Calculated properties

orthorhombic SiO2 (#40) (at 12 GPa) was studied in DFT-r2SCAN, where its computed band gap equals 7.06 eV. As measured, SiO2 (amorphous, fused silica) at ambient pressure has a band gap of 9.0 eV (298 K).

Within EAM (force field), orthorhombic Ti3TaNi2 (#42) is found to have a lowest Γ-point phonon frequency excluding acoustic modes (imaginary reported as negative) of 97.72 cm⁻¹.

tetragonal GdMn4Al8 (#139) was studied in DFT-r2SCAN, where its shear elastic modulus equals 78.5 GPa, its Young's modulus of elasticity equals 186 GPa, its Poisson's ratio equals 0.18, its mass per unit volume equals 4.82 g/cm³, its bulk modulus equals 97.6 GPa and its universal anisotropy index A^U equals 0.14.

The (1 1 0) surface plane of zinc-blende FeN (#216) (no spin) was studied in DFT-r2SCAN, where its WF equals 4.95 eV.

Nb6CrRh (I4/mmm) was studied in DFT-r2SCAN, where its width of the photon-energy range with hyperbolic dispersion equals 0.00 eV and its absorptive part ε2 of the interband dielectric function averaged from 800 to 2500 nm equals 67.

Within r²SCAN+U+rVV10, rhombohedral Tl2MnSnI6 (#146) is found to have a net magnetization of 0.00 μ_B/atom.

Within DFT-r2SCAN, beta-PrZnPO is found to have a Fröhlich electron-phonon coupling parameter for holes of 0.938, an Eb (hole polaron) of 46 meV, a h⁺ polaron eff. mass of 0.57 mₑ and an effective longitudinal optical phonon frequency of 48 meV.

Sr2MnReO6 (P21/c) was studied in DFT-HSE06, where its computed minimum direct band gap equals 1.10 eV.

Al_Si at the graded SiO2/Si(110) interface (1.59×10¹⁴ per cm²) was studied in DFT-r2SCAN (remark: a nearly equal site gives another shift; an idealized interface; this method failed its lab check), where its ΔE_seg (bulk Si → interface) equals -0.85 eV.

orthorhombic In4AlPBi4 (#44) was studied in PET-OMAD-S (machine-learned potential), where its ΔHf equals 0.03 eV atom⁻¹.

Within HSE06 with spin–orbit coupling, the interface of ZnS0.25Se0.625Te0.125 with Hg0.3125Mg0.6875S on a (001) GaAs substrate is found to have a conduction band step from the first layer to the second layer of -0.498 eV, a valence band step from the second layer to the first layer of 0.932 eV, a computed bandgap of the first layer of 2.16 eV and a computed bandgap of the second layer of 2.59 eV.

Within r²SCAN+U+rVV10, monoclinic K2MnBr4 (#11) is found to have a Curie–Weiss temperature of -3.8 K.

rhombohedral B6TeO12 (#148) was studied in DFT-r2SCAN, where its shear elastic modulus equals 28 GPa and its Young's modulus of elasticity equals 72 GPa.

Within r²SCAN shifted to the HSE06 gap, rhombohedral HfH2Po (#160) is found to have a static index of refraction (electronic only) of 4.33, an optical dielectric constant of 18.7, a refractive index at 589 nm of 3.16, a birefringence in the long-wavelength limit of 0.627, a birefringence value (Δn) at λ = 589 nm of 1.158 and a direct-transition absorption onset at α = 1 × 10⁴ cm⁻¹ of 1.13 eV.

tetragonal Zn4Ag3 (#139) was studied in DFT-r2SCAN, where its density of electronic states g(E) within roughly 0.4 eV on either side of the Fermi level equals 0.221 states/eV per atom.

Within r²SCAN shifted to the HSE06 gap, tetragonal NaZn2GaS4 (#121) is found to have a direct-transition absorption onset at α = 1 × 10⁴ cm⁻¹ of 3.44 eV, a computed optical absorption onset relative to Eg of 0.09 eV, a direct-transition absorption onset at α = 10 × 10⁴ cm⁻¹ of 4.41 eV, a direct-transition absorption coefficient α(589 nm) of 0.00 per μm and a maximum theoretical PV efficiency for a 0.5-micrometer-thick absorber (direct absorption only) of 1.6 %.

The (10-10) surface of MoNiP8 (P-31c) (ending in MoP4 over 2 P) was studied in DFT-r2SCAN, where its WF equals 5.00 eV.

Li on Hg's site in HgZnSe2 (I-42d) was studied in r²SCAN+rVV10 with HSE06 band edges, where its (-/0) charge transition level above the VBM equals 0.02 eV and its (-/0) charge transition level below the CBM equals 0.98 eV.

Within DFT-r2SCAN, orthorhombic Mg3Mn4Si4 (#71) is found to have an average volume per atom of 16.2 A^3/atom.

cubic LuAl (#221) (-1.6% uniaxial strain along [001]) was studied in DFT-r2SCAN (remark: doubtful: the differences between the cells may be largely numerical noise or rounding), where its lowest Γ-point phonon frequency excluding acoustic modes (imaginary reported as negative) equals 234.4 cm⁻¹.

monoclinic BiMnCl6 (#5) was studied in DFT-HSE06, where its computed minimum direct band gap equals 1.70 eV and its computed energy gap including spin-orbit interaction equals 1.59 eV.

Within DFT-r2SCAN, monoclinic AgMgGe2O6 (#15) is found to have an energy above the ground-state hull of 85 meV atom⁻¹, an atomisation energy per atom of 4.61 eV atom⁻¹ and a mass per unit volume of 5.15 g/cm³.

the interface of β-Al1.25In0.5Ga0.25O3 with β-Al0.75Ga1.25O3 on a (010) β-Ga2O3 substrate was studied in a dielectric-dependent hybrid with spin–orbit coupling, where its conduction band step from the first layer to the second layer equals 0.356 eV, its computed bandgap of the first layer equals 5.590 eV and its computed bandgap of the second layer equals 5.781 eV.

rhombohedral ordered Cs0.25Rb0.5K0.25Au (#166) was studied in r²SCAN shifted to the HSE06 gap with spin–orbit coupling, where its refractive index perpendicular to the c axis at 589 nm equals 3.32 and its nc(589 nm) equals 3.29.

Cs2KCo3Se6 (C2/m) (+2.4% biaxial strain in the (100) plane) was studied in vdW-DF, where its computed band gap equals 0.53 eV.

CaYSb (I4/mmm) was studied in r²SCAN+rVV10, where its bulk modulus equals 52.5 GPa.

The (0 0 1) surface plane of monoclinic Ta6O (#12) was studied in DFT-r2SCAN, where its WF equals 4.59 eV.

orthorhombic InGaGe2Te (#20) was studied in r²SCAN+rVV10, where its net magnetization equals 0.00 μ_B/atom.

The N_O defect in trigonal AlGeO3 (#162) was studied in r²SCAN with HSE06 band edges, where its number of unpaired electrons per defect of charge 0 equals 1 and its number of unpaired electrons per defect of charge -1 equals 0.00.

Within r²SCAN+U, orthorhombic V3O4F2 (#31) is found to have a hole effective density of states (Nv) at room temperature of 1.4e+20 cm^-3, a spacing between the uppermost valence band and the next one of like spin of 0.00 eV and a depth of the opposite-spin valence-band top below the VBM of 2.36 eV.

Within DFT-r2SCAN, monoclinic HfZr5P6 (#12) is found to have a Hf–P nearest-neighbor distance of 2.62 Å and a Zr–P nearest-neighbor distance of 2.64 Å.

La6Si2SbTe3 (C2/m) was studied in r²SCAN+rVV10, where its ε2^inter(3 eV) equals 9.4 and its ε2^inter(5 eV) equals 9.2.